DFT results

CdCu₂SeSiTe₃ [Cm] by DFT (r2SCAN) -> volume of the conventional unit cell 424.5 Å³, number of atoms in the cell 16, volume per atom 26.53 Å³
AgBi3Se5 [C2/m] by r2SCAN+rVV10 -> cell volume V 985.7 Å³, number of formula units Z 4